Calculated properties

Formula, Space group, Case, Theory, Remark, Result, lab value
KRhSe2, "R-3m, No. 166", -, PBEsol, -, formation energy -0.7 eV per atom, -
atacamite (dicopper chloride trihydroxide), -, for T = 300 K, r2SCAN, -, phonon frequency below which 50% of the heat is carried 58 cm^-1; phonon frequency below which 90% of the heat is carried 139 cm^-1, -
praseodymium diphosphide (PrP2), "P21/c, No. 14", -, r2SCAN, -, threshold photon energy ħω_ib for interband absorption 1.03 eV; absorptance averaged over the solar spectrum in the opaque limit 59 %; visible light transmission (VLT) through a 10 nm film 33 %; spectral width of the indefinite-permittivity range 0.00 eV; average interband contribution to Im(ε) in the 800–2500 nm range 2.8, -
strontium manganese trioxide (SrMnO3), "C2221, No. 20", "(010) facet, terminated by half a plane of Sr2O2 over 2 O, from the bulk band edges", HSE06, -, surface EA 2.1 eV, -
Hf3Zr7Ga3Sb3, "P-62m, No. 189", -, r2SCAN, -, electric field gradient Vzz at Hf 9.05 ×10²¹ V/m²; EFG asymmetry (Hf) 0.48; Hf quadrupolar coupling magnitude 737 MHz; position of the highest-frequency peak in the hafnium NQR spectrum 154 MHz; electric field gradient Vzz at Ga 6.33 ×10²¹ V/m²; EFG asymmetry (Ga) 0.85, -
Mg2SnSiN4, I-42m, -, r2SCAN, -, ratio of bulk modulus to shear modulus 1.89; longitudinal acoustic velocity 8.04 km/s; S-wave velocity VS 4.48 km/s; mean sound velocity vm 4.99 km/s; characteristic Debye temperature Θ 648 K; κ_min 1.8 W m-1 K-1, -
PtO2(O2), "C2/m, No. 12", -, r²SCAN+rVV10, -, spin-orbit-corrected cohesive energy E_coh 3.79 eV per atom, -
KGdS2, R-3m, "(10-11) surface, ending in half a plane of K over S", r²SCAN+rVV10, -, local moment on the gadolinium atoms nearest the surface 6.96 μB, -
Sc4ZrCu5, P4/mmm, -, r2SCAN, -, formation energy -0.2 eV per atom, -
Mg3Cr2Al18(110) surface, "Fd-3m, No. 227", terminated by half a plane of MgCr over 2 Al, r2SCAN, -, outward shift δz of outer Mg atoms with respect to mid-slab -0.20 Å; outward shift δz of outer Cr atoms with respect to mid-slab 0.01 Å, -
B2 rhodium aluminide, "Pm-3m, No. 221", "uniaxial strain ∥ [110]: +2%, transverse dimensions constant", PBEsol+DMFT, -, largest lasting magnetic moment of any d shell in the paramagnetic regime 0.000 μB; max. instantaneous d moment 1.125 μB; mass enhancement factor 1.077, -
Nb2W3Mo4, "P-3m1, No. 164", -, r2SCAN, -, resistivity–mean free path product along the worst axis 10.0 ×10⁻¹⁶ Ω m², -
B3 calcium monotelluride, -, -, r²SCAN+rVV10, -, hydrostatic piezoelectric coefficient dh 0.0 pC/N; largest shear piezoelectric strain constant 37.21 pC/N; maximum thickness-shear electromechanical coupling coefficient k² 14.1 %, -
WPt2Ni, "I4/mmm, No. 139", -, r2SCAN, -, DOS within ~0.2 eV of EF 0.638 states/eV per atom; average vF 3.697 10⁵ m/s, -
CrNbSe4S, "P21/m, No. 11", -, r²SCAN+rVV10, -, second-order elastic constant C11 60.1 GPa; second-order elastic constant C12 29.8 GPa; second-order elastic constant C13 17.1 GPa; second-order elastic constant C22 113 GPa; second-order elastic constant C23 23.3 GPa; second-order elastic constant C33 110 GPa, -
F-43m BN(100) on Fd-3m CoAl2O4(100), -, -, r²SCAN+rVV10, -, work of separation (WoS) 4.27 J/m2; minimum atom–atom distance between film and substrate 1.43 Å; interface dipole potential step ΔV 2.40 eV, -
Y2Ag3Al5, "Ibam, No. 72", -, r2SCAN, -, PDOS(EF) of yttrium 4d orbitals per eV per atom of Y 0.75; PDOS(EF) of silver 4d orbitals per eV per atom of Ag 0.058; PDOS(EF) of aluminum 3p orbitals per eV per atom of Al 0.28, -
Li2YMn2Zr2N6H, "Cm, No. 8", -, r2SCAN, -, formation energy -1.1 eV per atom, -
Ho3CuSnS7, "P63, No. 173", -, HSE06, 4f levels left out, theoretical minimum direct energy gap 2.56 eV, -
ZB indium monophosphide, -, Sn-vacancy pair (Sn_In–V_In), r2SCAN, Sn_In–v_In(+1) can rearrange into a lower defect; Sn_In–v_In(0) can rearrange into a lower defect; Sn_In–v_In can rearrange into a lower defect, (0/+) CTL above the VBM -0.08 eV, -
ZrTiTa2, "F-43m, No. 216", -, r2SCAN, -, PDOS(EF) of zirconium 4d orbitals per eV per atom of Zr 1.02; PDOS(EF) of titanium 3d orbitals per eV per atom of Ti 1.06; PDOS(EF) of tantalum 5d orbitals per eV per atom of Ta 1.02, -
La12Cu6O25, "C2, No. 5", -, HSE06, -, theoretical E_gap 1.3 eV, -
Ba3CuIn, C2/m, -, r2SCAN, -, electric field gradient Vzz at Cu -4.29 ×10²¹ V/m²; EFG asymmetry (Cu) 0.95; Cu quadrupolar coupling magnitude 22.8 MHz; position of the highest-frequency peak in the copper NQR spectrum 13.0 MHz, -
C11H11CdN3O8, "P-1, No. 2", -, r²SCAN+rVV10 shifted to the HSE06 gap, -, 589 nm refractive index along an indicatrix axis inclined at 46° to a 1.57; 589 nm refractive index for polarization 45° off the c-axis 1.89; refractive index at 589 nm in a direction 34° from the b axis 1.93, -
HAsTeO5, P21/c, -, r²SCAN+rVV10, -, formation energy -1.2 eV per atom, -
arsenopyrite-type iridium dinitride, -, -, r2SCAN, -, mass density 13.31 g/cm^3; formation energy ΔEcp relative to the most competing phases 323 meV/atom; cohesive energy (E_coh) 5.26 eV per atom, -
KSn4(PO4)3, "R3c, No. 161", -, r2SCAN, -, E_hull 0.0 meV/atom; cohesive energy (E_coh) 5.00 eV per atom; mass density 3.87 g/cm^3; DFT+SOC formation energy -2.084 eV per atom, "density 3.999 g/cm³ (X-ray density, X-ray diffraction)"
Hf3ZrBi4, "Pmmn, No. 59", -, r²SCAN+rVV10, -, PDOS(EF) of hafnium 5d orbitals per eV per atom of Hf 0.72; PDOS(EF) of zirconium 4d orbitals per eV per atom of Zr 0.72; PDOS(EF) of bismuth 6s orbitals per eV per atom of Bi 0.029; PDOS(EF) of bismuth 6p orbitals per eV per atom of Bi 0.34, -
TiTaMoIr, F-43m, "(110) surface, 4.4 Å film", BEEF-vdW, -, theoretical E_gap 0.0 eV, -
Ti4SbN2S, "P-6m2, No. 187", "neutral interstitial C, 32 atoms/cell", r2SCAN, -, DOS within ~0.4 eV of EF 0.438 states/eV per atom, -
Dy2OS2, "P21/c, No. 14", "Tm on the Dy site, 4e (0.08, 0.14, 0.32), under optimal growth conditions for forming this defect", r²SCAN with HSE06 band edges, -, energy of defect formation with the Fermi level at the gap centre 0.09 eV, -
potassium dimesoperiodate (K4I2O9), "P63/mmc, No. 194", hole transport, HSE06 + SOC, "The holes are so heavy that they may hop rather than move in bands, which the calculation assumes", 900 K Seebeck coefficient when doped to 1e+18 carriers per cubic centimeter 766 μV/K; 900 K Seebeck coefficient when doped to 1e+19 carriers per cubic centimeter 567 μV/K; 900 K Seebeck coefficient when doped to 1e+20 carriers per cubic centimeter 368 μV/K; 900 K Seebeck coefficient when doped to 1e+21 carriers per cubic centimeter 168 μV/K, -